Formula	Symmetry	Case	Functional	Change in volume [%]
α-MgH2	P42/mnm	at 5 GPa	PBEsol	-8.189
Ba2N	#166	at p = 2 GPa	r²SCAN	-8.238
LiC	#71	at p = 4 GPa	r²SCAN	-8.053
beta-NaN3	-	at p = 6 GPa	PBEsol	-15.74
α-LiAlO2	#166	at p = 4.5 GPa	PBEsol	-2.935